First-principles data

According to DFT (r2SCAN), NbRh8 [I4/mmm, no. 139] has a C11 of 494 GPa, a C12 of 117 GPa, a C13 of 205 GPa, a C33 of 411 GPa, a C44 of 187 GPa and a C66 of 112 GPa. According to r2SCAN+U, Zn3Fe9(PO4)8 [P-1, no. 2] has a per-atom electron population of the occupied O(2p) states of 5.1 and a barycentre of the filled part of the O 2p band referenced to the valence band edge Ev of -4.72 eV. According to MACE-MPA-0 (machine-learned potential), Au8In2Bi [P-1, no. 2] (ε_biax = +1.6% in the (100) plane) (remark: doubtful) has a volume of 20.9 Å^3/atom. According to DFT (r2SCAN), Sr2Zn2Si3 [Cmcm, no. 63] has a lightness in the CIE L*a*b* color space of 76, a CIELAB a* (+ red, − green) of -2, a CIELAB b* (+ yellow, − blue) of -4 and a CIELAB chroma of 4. At the hybrid DFT (HSE06) level, a Hf_Al-Vac_La pair in rhombohedral LaAlO3 [R-3c, no. 167] (remark: the host may rearrange around Hf_Al–v_La(+2); a lower state of Hf_Al–v_La(+2) may be missing) shows a pairing energy (Hf_Al^+ + Vac_La^+ -> (Hf_Al–Vac_La)^2+, positive = bound) of 0.72 eV. According to DFT (r2SCAN), FeRhIrGa [F-43m, no. 216] has a 3d-projected local density of states at the Fermi level per eV per iron atom of 0.90, a 4d-projected local density of states at the Fermi level per eV per rhodium atom of 0.61, a 5d-projected local density of states at the Fermi level per eV per iridium atom of 0.28, a 4s-projected local density of states at the Fermi level per eV per gallium atom of 0.020 and a 4p-projected local density of states at the Fermi level per eV per gallium atom of 0.16. According to r2SCAN+U, Rb3MoO4 [P2_1/c, no. 14] (remark: the magnetic order is undecided) has a largest atomic magnetic moment of 0.40 μ_B, a magnetisation μ0M of 0.07 T and an energy by which FM order is favored over the best competing order of 0.0 meV per magnetic atom. According to DFT (r2SCAN), CaMgPtIn [Amm2, no. 38] has a 3d-projected local density of states at the Fermi level per eV per calcium atom of 0.31, a 5d-projected local density of states at the Fermi level per eV per platinum atom of 0.14, a 5s-projected local density of states at the Fermi level per eV per indium atom of 0.038 and a 5p-projected local density of states at the Fermi level per eV per indium atom of 0.52. According to DFT (r2SCAN), PdSn4 [P4/nbm, no. 125] has a nearest-neighbour Pd–Sn distance of 2.81 angstrom. According to DFT (PBEsol), the CoPt2(100) surface [I4/mmm, no. 139] (6.7 Å slab) has a workfunction of 4.91 eV. At the DFT (r2SCAN) level, Ni17S18 [R-3m, no. 166] shows a shear modulus of 40.4 GPa, a Young's modulus (Y) of 108 GPa, a Poisson coefficient of 0.33, a mass density of 5.27 g/cc, a bulk modulus of 108 GPa and an elastic anisotropy index Aᵁ of 0.30. At the r2SCAN+rVV10 level, K2NaNpSe4 [P2/m, no. 10] shows a magnetic moment per atom of 0.00 μB/atom. According to HSE06+SOC, electrons in AsSeS [P21] has a Seebeck coefficient at 600 K and a carrier concentration of 1e+18 cm⁻³ of -668 μV K⁻¹, a Seebeck coefficient at 600 K and a carrier concentration of 1e+19 cm⁻³ of -470 μV K⁻¹, a Seebeck coefficient at 600 K and a carrier concentration of 1e+20 cm⁻³ of -276 μV K⁻¹ and a Seebeck coefficient at 600 K and a carrier concentration of 1e+21 cm⁻³ of -106 μV K⁻¹. At the r2SCAN+rVV10 level, 2H-MoTe2 shows a maximum phonon frequency of 293 cm^-1, a mean phonon frequency of 159 cm^-1, a TD derived from the average phonon frequency of 305 K, a largest frequency gap in the phonon band structure of 51 cm^-1, a zero-point energy of 29.6 meV atom⁻¹ and a specific heat at constant volume at 298 K of 0.201 J g⁻¹ K⁻¹. According to PET-MAD-S 1.6 (machine-learned potential), ZrTa2W8 [C2/m] has a lowest optical-branch frequency at the BZ center (negative for an imaginary mode) of 95.91 cm^-1. At the r2SCAN0+SOC level, NaTl3Br4 [Cmmm, no. 65] (+1% strain applied along the [010] axis) shows a calculated energy gap of 3.29 eV. At the MS-PBEl level, Sr2MgZn [Cmmm, no. 65] shows a near-Fermi-level density of states (DOS, window half-width ≈ 0.4 eV) of 0.795 states/eV per atom. According to r2SCAN+U, RaSrCrAmO6 [C2/c, no. 15] has a magnetic moment per atom of 0.10 μB/atom. According to DFT (r2SCAN), Ti2AgC [P6_3/mmc, no. 194] has an interband imaginary permittivity ε″ at 3 eV of 9.4 and an interband imaginary permittivity ε″ at 5 eV of 9.8. At the r2SCAN+rVV10 level, Y5Te7 [C2/m] shows a 4d-projected local density of states at the Fermi level per eV per yttrium atom of 0.46, a 5s-projected local density of states at the Fermi level per eV per tellurium atom of 0.002 and a 5p-projected local density of states at the Fermi level per eV per tellurium atom of 0.033. According to hybrid DFT (HSE06), Si vacancy in Ag2ZnSiS4 [Pc] (remark: further charges may be stable) has a (2+/+) level relative to the valence band maximum of 0.87 eV, a (2+/+) level's depth below the conduction band minimum of 2.08 eV, a (+/0) level relative to the valence band maximum of 0.92 eV, a (+/0) level's depth below the conduction band minimum of 2.03 eV, a (0/2−) level relative to the valence band maximum of 1.69 eV and a (0/2−) level's depth below the conduction band minimum of 1.26 eV. According to DFT (r2SCAN), LaSnGe [Cmcm, no. 63] has an unscreened free-electron (Drude) plasma energy of 4.64 eV, a lowest unscreened intraband plasma energy over electric-field directions of 2.71 eV, a ħω of the lowest plasmon of 13.29 eV, a plasmonic quality factor −ε1/ε2 at 633 nm of 0.38, a solar absorptance at zero transmittance of 38 % and a luminous transmittance of a 10 nm thick film of 30 %. At the DFT (PBEsol) level, a freestanding sheet of FeCoPI (+2% equibiaxial in-plane strain) (remark: doubtful) shows a workfunction of 3.13 eV. According to DFT (r2SCAN), Rb3AcPu2O9 [P-3m1] has a density-of-states mass of conduction electrons of 12 m0, an effective density of states in the conduction band at 300 K of 1e+21 cm^-3, a gap to the next-higher conduction band in the same spin channel of 0.00 eV, a hole effective mass of 6.6 m0, a mdh* of 7.7 m0 and a VB effective density of states at 300 K of 5.3e+20 cm^-3. At the DFT (r2SCAN) level, Sc2W [P4/nmm, no. 129] (remark: the magnetic order is undecided) shows a magnetic moment per atom of 0.57 μB/atom. At the r2SCAN+rVV10 level, AgSn2TeS3 [R-3m, no. 166] shows a calculated direct gap Eg,dir with spin-orbit coupling included of 0.59 eV. At the r2SCAN+U and PBEsol+U level, Ni2GaS3 [Cc, no. 9] shows a C11 of 131 GPa, a C12 of 54.7 GPa, a C13 of 44.8 GPa, a C22 of 127 GPa, a C23 of 48.4 GPa and a C33 of 123 GPa. According to LAK, SbAsV2O8 [P2, no. 3] (remark: doubtful: it includes the strain energy of another functional's geometry) has a heat of formation of -2.09 eV atom⁻¹. At the DFT (r2SCAN) level, Rh8Ir2Pt [C2/m] shows a N(EF) with SOC of 1.16 per eV per atom and a cohesive energy per atom with spin-orbit coupling (SOC) of 5.49 eV atom⁻¹. According to r2SCAN+U, MnV5(PO4)6 [P1, no. 1] has a bulk-to-shear modulus ratio of 3.30, a longitudinal acoustic velocity of 7.35 km s⁻¹, a transverse elastic wave velocity vt of 3.41 km s⁻¹, a mean acoustic wave velocity of 3.84 km s⁻¹, a Debye characteristic temperature of 500 K and an amorphous limit of the lattice thermal conductivity of 1.5 W/m·K. According to r2SCAN+rVV10, the R-3m LiPb (11-20)/C2/m MgMoO4 (010) interface (remark: this method failed a lab check: work of separation) has a work of separation of 0.42 J m-2. At the DFT (PBEsol) level, Vac_Nb^0 in SrNb6Sn6 [P6/mmm, no. 191] (supercell size: 26 atoms, reference: pure elements) shows a ΔEf of 2.24 eV.